At the DFT (r2SCAN) level, LaOs2P2 (space group P4/nmm) shows a calculated band gap of 0.00 eV. At the DFT (PBEsol) level, hexagonal ordered Mo0.5W0.5N (space group P-6m2) shows a density of states within about 0.2 eV of the Fermi energy of 0.514 states/eV per atom, a mean Fermi velocity ⟨vF⟩ of 6.389 10⁵ m/s, a Drude plasma energy ħω_p averaged over directions of 7.817 eV, an intraband plasma frequency ωp (E ∥ ab) of 7.393 eV, a free-carrier plasma energy in the c direction of 8.602 eV and a direction-averaged ρλ of 5.514 10⁻¹⁶ Ω m². At the rVV10 level, a substitutional antimony impurity at the molybdenum site (site 4 of 4) in trigonal ordered MoSSe0.5Te0.5 (space group P3m1) (1/12 substitution) (remark: doubtful: the moment doesn't fit the electron count, so bands are partly filled on this k-mesh) shows a cell spin magnetic moment of 0.595 μB and a largest single-site spin moment (m_max) of 0.143 μB. At the DFT (LDA) level, trigonal GaBP2 (space group P3m1) shows a minimum optical phonon frequency ω_min at the Γ point (imaginary modes negative) of 111.5 1/cm. According to PET-OMat-S (machine-learned potential), PtS (space group P42/mmc) (-1% biaxial strain in the (001) plane) has an energy relative to the unstrained structure of 1.459 meV/atom and an average in-plane normal stress (+ tensile, − compressive) of -1.259 GPa. At the DFT (PBEsol) level, Si2GeSn (space group P-4m2) (-1.5% biaxial strain in the (001) plane) shows a bulk modulus B0 of 76 GPa. According to DFT (r2SCAN), triclinic Na3LuF6 (sodium lutetium fluoride) (space group P-1) has a mass density of 4.75 g/cm^3, a formation energy with respect to competing phases of 26 meV/atom and an E_coh of 4.81 eV per atom. At the a learned potential, quasi-harmonic to first order, on a structure that the potential relaxed and DFT didn't level, monoclinic Li3DyS3 (lithium dysprosium sulfide) (space group Pm) shows an αL (directional avg., 300 K, ML potential) of 17.6 ×10⁻⁶ K⁻¹, a mean linear thermal expansion coefficient from 300 to 1000 K predicted by a machine-learning potential of 19.6 ×10⁻⁶ K⁻¹, a thermodynamic Grüneisen parameter at room temperature computed with a machine-learned interatomic potential of 1.03 and an αV KT (300 K, ML potential) of 1.92 MPa/K. At the DFT (PBE) level, rhombohedral Cu-Be compound CuBe3 (space group R3m) shows a mass density of 4.29 g/cm^3, a formation energy with respect to competing phases of -5 meV/atom, an E_coh of 3.79 eV per atom and a total DOS at the Fermi energy of 0.11 per eV per atom. At the r2SCAN+U level, NaNiAsO4 (space group R-3) shows a mass density of 3.91 g/cm^3 and a formation energy with respect to competing phases of -9 meV/atom. According to r2SCAN+D4, trigonal Zr2Te3 (zirconium telluride) (space group P3m1) has a calculated band gap of 0.00 eV. At the DFT (r2SCAN) level, orthorhombic Cs2Cd3Te4 (cesium cadmium telluride) (space group Ibam) shows a magnetic moment per atom of 0.00 μ_B/atom. At the DFT (PBEsol) level, trigonal Sm2O2(CN2) (space group P-3m1) shows a thermal pressure coefficient at room temperature (PBEsol) of 2.86 MPa/K and a magnitude of the average linear CTE at room temperature from PBEsol of 7.9 ×10⁻⁶ K⁻¹. According to DFT (LDA), a sheet of ZrSSe (space group P3m1) (2 layers) has a cleavage energy Ecl of 0.23 J/m^2. At the DFT (r2SCAN) level, orthorhombic AgAlSi2O6 (space group Fmm2) shows a volume of 18.6 A^3/atom. At the DFT (r2SCAN) level, cubic V-Mo compound VMo3 (space group Fm-3m) shows a shear elastic modulus of 108 GPa and an elastic modulus (E) of 284 GPa. At the r2SCAN+rVV10 level, monoclinic Na2TeO3 (space group P21/c) shows a mass density of 4.30 g/cm^3 and an E_coh of 3.86 eV per atom. At the PET-MAD-S 1.6+D3(BJ) (machine-learned potential) level, RbN3 (space group P4/mmm) (at 4 GPa) shows a volume of 16.7 A^3/atom. According to DFT (r2SCAN), trigonal Zr-Nb compound ZrNb2 (space group P-3m1) has a mass density of 7.85 g/cm^3, a formation energy with respect to competing phases of 71 meV/atom, an E_coh of 6.11 eV per atom and a total DOS at the Fermi energy of 1.23 per eV per atom. At the SCAN level, a B-Ta2O5(001) slab (space group C2/c) (13.4 Å thin film) shows a calculated band gap of 3.20 eV. Experimentally, bulk Ta2O5 (phase not stated) has a band gap of 4.2 eV (300 K). According to r2SCAN with independent particles and HSE06's gap, where absorption reaches 1 per μm, orthorhombic RbAuS (rubidium gold sulfide) (space group Cmcm) (gap: HSE06, wavelength: 589, thickness: 500) (remark: by direct transitions alone, 0.56 eV above the indirect gap) has an absorption onset (α = 1 μm⁻¹) of 3.44 eV. According to DFT (r2SCAN), tetragonal Ta-Zn compound Ta5Zn18 (space group P4/mmm) (ISPIN = 1) has a mass density of 10.04 g/cm^3, an E_coh of 2.92 eV per atom and a total DOS at the Fermi energy of 0.256 per eV per atom. At the DFT (r2SCAN) level, trigonal CaMg2As2 (calcium magnesium arsenide) (space group P-3m1) shows a CBM effective mass of 0.39 mₑ. At the r2SCAN+rVV10 level, trigonal KBiCo2O6 (potassium bismuth cobalt oxide) (space group P312) shows an E_f of -1.35 eV per atom.